1. AgAlSiTe4 (I-4), neutral tellurium self-interstitial, simulation box of 35 atoms: HSE06 calculated max. energy gap near E_F 1.543 eV, calculated E_LUMO − E_HOMO 1.543 eV
2. Pb3Zr2TiO9 (P3m1), neutral vacancy on the oxygen sublattice (next to 1 Ti), simulation box of 30 atoms: SCAN0 (remark: doubtful) calculated max. energy gap near E_F 2.225 eV
3. MgZn5S5Se (P3m1), neutral Se-on-S antisite (site 5 of 5), 48-atom cell: HSE06 calculated max. energy gap near E_F 2.720 eV, calculated E_LUMO − E_HOMO 2.720 eV
4. Rb2HgC4N4 (I4_1/amd): DD-r2SCANH calculated max. energy gap near E_F 10.20 eV, calculated E_LUMO − E_HOMO 10.20 eV